With DFT-LDA, we obtain for RhCdIn in Imma a cell volume (Z = 4) of 240.3 Å³.
Calculations on cubic AlScBr6 in Fm-3m, No. 225 with GGA-PBEsol yield a cell volume V of 1062 Å³ and a number of atoms in the cell of 32.
With BLYP, we obtain for monoclinic NbTaLi2O6 in C2, No. 5 a cell volume of 262.4 Å³ and a number of formula units Z of 2.
With r2SCAN+rVV10, we obtain for tetragonal CdCsP in P4/nmm, No. 129 a volume of the conventional unit cell of 174.3 Å³ and a number of formula units Z of 2.
With r²SCAN, we obtain for monoclinic TiHf3N5 in C2/m, No. 12 a volume of the unit cell (144 atoms) of 1633 Å³ and a volume per atom of 11.34 Å³.
Calculations on trigonal In2AuPd2 in P3m1, No. 156 with SG4 yield a unit cell volume (5 atoms) of 94.31 Å³.
Calculations on tetragonal Ac4PbSe3 in I4/mmm, No. 139 with r2SCAN+rVV10 yield a unit cell volume of 538.7 Å³, a number of atoms in the cell of 16 and a volume per atom of 33.67 Å³.
Calculations on monoclinic SnZnSbP in Cc, No. 9 with r2SCAN+rVV10 yield a volume of the unit cell of 421.3 Å³ and a number of atoms in the cell of 16.
Calculations on NaBa2Cu3S5 in C2/m with SCAN yield a cell volume V (44 atoms) of 931.0 Å³.
Calculations on trigonal CdSiNSb in P3m1, No. 156 with LAK yield a volume of the conventional unit cell (4 atoms) of 88.74 Å³.
With HSE, we obtain for trigonal AlHTe in P3m1, No. 156 a cell volume V (Z = 1) of 85.89 Å³ and a volume per atom of 28.63 Å³.
With r²SCAN, we obtain for triclinic Co7Fe5Si8 in P-1, No. 2 a unit-cell volume (Z = 1) of 211.6 Å³.
With r2SCAN+rVV10, we obtain for tetragonal CrMn3Te4 in I-42m, No. 121 a unit cell volume of 447.2 Å³ and a number of formula units Z of 2.
With r2SCAN+rVV10, we obtain for tetragonal VBeCsS4 in I-4, No. 82 a conventional cell volume of 349.4 Å³ and a number of formula units Z of 2.
Calculations on rhombohedral GaIn3S6 in R3, No. 146 with GGA-PBE yield a volume of the unit cell (hexagonal axes) of 653.5 Å³ and a number of formula units Z of 3.
With MACE-MPA-0 (machine-learned potential), we obtain for rhombohedral YLu in R-3m, No. 166 a conventional cell volume (hexagonal axes, Z = 3) of 184.8 Å³ and a volume per atom of 30.79 Å³.
Calculations on monoclinic C14H15NO5S in Cc, No. 9 with r2SCAN+rVV10 yield a unit cell volume of 1279 Å³ and a number of formula units Z of 4.
Calculations on monoclinic Ge3Se2Te in P21/m, No. 11 with GGA-PBEsol (remark: doubtful: the cell's symmetry or starting geometry may have kept it from a lower structure) yield a cell volume (12 atoms) of 274.3 Å³.
With GGA-PBEsol, we obtain for monoclinic GaBi3P4 in Pm, No. 6 a unit cell volume of 218.9 Å³ and a number of formula units Z of 1.
Calculations on rutile niobium(IV) oxide in P42/mnm, No. 136 with DFT-LDA yield a conventional cell volume (Z = 2) of 70.48 Å³.
With HSE12s, we obtain for tetragonal TlRb4Br5 in I4, No. 79 a unit cell volume of 823.1 Å³ and a number of atoms in the cell of 20.
With HSE, we obtain for rhombohedral RuLiBr6 in R-3, No. 148 (remark: not the ground state) a unit-cell volume (hexagonal axes) of 666.3 Å³ and a number of formula units Z of 3.
Calculations on rhombohedral Hf3LaN4 in R-3m, No. 166 with r²SCAN yield a unit cell volume (hexagonal axes) of 310.3 Å³, a number of atoms in the cell of 24 and a volume per atom of 12.93 Å³.
Calculations on HfZr2CN2 in C2/c with PET-OMAD-S (machine-learned potential) yield a unit cell volume of 286.8 Å³ and a number of formula units Z of 4.
Calculations on hexagonal SnAgLa3Se7 in P63, No. 173 with r2SCAN+rVV10 yield a unit cell volume of 638.9 Å³ and a number of formula units Z of 2.
Calculations on YAu7Al5 in Imm2 with r²SCAN yield a unit-cell volume of 453.7 Å³ and a number of formula units Z of 2.
With r²SCAN, we obtain for monoclinic Sn2Cu7S8 in Pm, No. 6 a conventional cell volume (Z = 1) of 320.6 Å³.
Calculations on B1 zinc telluride with MACE-MPA-0 (machine-learned potential) yield a cell volume V of 191.2 Å³, a number of formula units Z of 4 and a volume per atom of 23.90 Å³.
With r2SCAN+rVV10, we obtain for monoclinic Cd3Hg2Se5 in C2, No. 5 a unit cell volume of 528.8 Å³ and a number of formula units Z of 2.
Calculations on La3Cu3Bi4 in I-43d with r2SCAN+rVV10 yield a unit cell volume of 1007 Å³ and a number of atoms in the cell of 40.
Calculations on hexagonal Sn2Pd3Na in P6mm, No. 183 with r²SCAN yield a unit cell volume of 122.4 Å³ and a number of formula units Z of 1.
With r²SCAN, we obtain for monoclinic Bi2BaCs in C2/m, No. 12 a unit cell volume of 753.9 Å³ and a number of atoms in the cell of 16.